Simulation summary

When Ir2AuZn4 in Cmmm is calculated with SevenNet-l3i5 (machine-learned potential), the lowest zone-center optical phonon frequency (negative if imaginary) is 48.84 cm⁻¹. Measurements on unstrained Bi2O3 (P21/c) find a refractive index of 2.48 (at 580 nm). When alpha-Bi2O3 ((001) plane strained biaxially by -0.8%) is calculated with DFT (PBEsol), the lowest zone-center optical phonon frequency (negative if imaginary) is 41.63 cm⁻¹, the ε∞ (isotropic average) is 6.930 and the static refractive index n(0) averaged over directions is 2.633. When CsNaCd2Sb2 in P-3m1, #164 is calculated with PET-MAD-S 1.6 (machine-learned potential), the lowest zone-center optical phonon frequency (negative if imaginary) is 45.62 cm⁻¹. When CsLiTeCl6 in P312 is calculated with DFT (r2SCAN), the lowest zone-center optical phonon frequency (negative if imaginary) is 36.76 cm⁻¹, the ε∞ (isotropic average) is 2.876, the static refractive index n(0) averaged over directions is 1.696 and the birefringence (ne − no) is -0.116. We ran DFT (r2SCAN) on CdZnGe2Sb4 in I-4 and found that its lowest zone-center optical phonon frequency (negative if imaginary) is 44.55 cm⁻¹. We ran DFT (r2SCAN) on Ta2Nb2Pt in Cm, #8 and found that its lowest zone-center optical phonon frequency (negative if imaginary) is 100.3 cm⁻¹. When Pt3AuAl8 in Pm-3m is calculated with DFT (r2SCAN), the lowest zone-center optical phonon frequency (negative if imaginary) is 101.0 cm⁻¹. When ZrTaSnSe6 in P3m1, #156 is calculated with HSE06+D3(BJ), the lowest zone-center optical phonon frequency (negative if imaginary) is 26.13 cm⁻¹.